Calculated properties

We ran r2SCAN on MgZrCu intermetallic (space group I4mm, #107) and found that its magnetization is 0.17 T and its electron spin polarisation at ε$_F$ is 8 %. We ran r2SCAN on Hf$_3$GeB (space group Cmcm, #63) and found that its C$_{abs}$/V of a small sphere in water (400–700 nm) is 16 μm²/μm³ and its C$_{abs}$/V of a small sphere in water (700–1350 nm) is 6.2 μm²/μm³. When Ca3Ga2N4 (space group C2/c) is calculated with r2SCAN, the 46 component of the elastic stiffness tensor in Voigt notation is 25.9 GPa. We ran r2SCAN on lanthanum magnesium palladium antimonide (La$_2$MgPd$_4$Sb$_3$) (space group P$\bar{4}$m2, #115) (remark: metallic, and in good metals electrons carry most of the heat) and found that its Pugh's ductility index (B/G) is 3.34, its longitudinal acoustic velocity is 4.06 km s⁻¹, its sound velocity v$_T$ (shear mode) is 1.88 km s⁻¹, its average sound speed v$_{avg}$ is 2.12 km s⁻¹, its T$_{Debye}$ is 224 K and its theoretical minimum κ$_L$ is 0.55 W/(m K).